DFT results

compound, space group, functional, remark, result
CoFeGeV, F-43m, DFT (r2SCAN), -, volume of the conventional unit cell 186.6 Å³; number of atoms in the cell 16
CaSnAs, P4/nmm, r²SCAN+rVV10, -, volume of the conventional unit cell (6 atoms) 160.4 Å³
Hf2Si4TiW, Pmm2, hybrid DFT (HSE06), -, volume of the conventional unit cell (8 atoms) 130.0 Å³
BaIn6Pb2, P4/mmm, r²SCAN+SOC, -, volume of the conventional unit cell 273.2 Å³; number of formula units Z 1
AlSc2, P6_3/mmc, r²SCAN+rVV10, -, volume of the conventional unit cell (6 atoms) 126.8 Å³
SSe7Ti4, P3m1, GFN1-xTB (tight binding), doubtful: it relaxed to a cell whose proportions differ from the given one's by over 8%, volume of the conventional unit cell 228.2 Å³; number of formula units Z 1
hcp Pt, -, DFT-PBE, -, volume of the conventional unit cell 31.52 Å³; number of atoms in the cell 2; volume per atom 15.76 Å³
IrNi2PdSi8Ta4, Cm, MACE-MPA-0 (machine-learned potential), doubtful: it relaxed to a cell whose proportions differ from the given one's by over 8%, volume of the conventional unit cell (Z = 2) 468.4 Å³
CuORb, I4/mmm, DFT-PBEsol, -, volume of the conventional unit cell (24 atoms) 507.8 Å³
BiS2Sc3Te4, R3m, r²SCAN+D3(BJ), -, volume of the conventional unit cell (hexagonal axes) 844.5 Å³; number of formula units Z 3
ordered InAs0.5P0.25Sb0.25, I-4, PET-OMAD-S+D3(BJ) (machine-learned potential), -, volume of the conventional unit cell (16 atoms) 448.5 Å³; volume per atom 28.03 Å³
Rh2Ta, Cmcm, MACE-MPA-0 (machine-learned potential), -, volume of the conventional unit cell 183.5 Å³; number of formula units Z 4; volume per atom 15.29 Å³
BIn4N8Sc3, P3m1, DFT-PBEsol, -, volume of the conventional unit cell 222.8 Å³; number of atoms in the cell 16; volume per atom 13.92 Å³
B3 CTi, -, PET-OMAD-S (machine-learned potential), -, volume of the conventional unit cell (8 atoms) 102.9 Å³
AgHfZr2, P4/mmm, PET-OMat-S (machine-learned potential), -, volume of the conventional unit cell (Z = 1) 86.16 Å³; volume per atom 21.54 Å³
In4PdPtZr2, P4/mmm, DFT (r2SCAN), -, volume of the conventional unit cell (Z = 1) 157.9 Å³
GaLi2, Cmcm, DFT (r2SCAN), -, volume of the conventional unit cell (12 atoms) 183.1 Å³
BrCl3Cs2Yb, Cmcm, hybrid DFT (HSE06), -, volume of the conventional unit cell (Z = 4) 1029 Å³; volume per atom 36.74 Å³
F6FeNb, Fm-3m, DFT-PBEsol, -, volume of the conventional unit cell (32 atoms) 510.3 Å³; volume per atom 15.95 Å³
KAgH2, C2/m, PET-OMAD-S (machine-learned potential), -, volume of the conventional unit cell 300.5 Å³; number of formula units Z 4; volume per atom 18.78 Å³
SiGe, P3m1, LAK, -, volume of the conventional unit cell 132.9 Å³; number of formula units Z 3
Ge2Pt3Si2Zr, Pm, r²SCAN+rVV10, -, volume of the conventional unit cell 133.3 Å³; number of atoms in the cell 8
LiBi2NbO6, R3, DFT (r2SCAN), -, "volume of the conventional unit cell (hexagonal axes, 30 atoms) 402.0 Å³"
K4P2PtS8, P-1, r²SCAN+rVV10, -, volume of the conventional unit cell (15 atoms) 381.3 Å³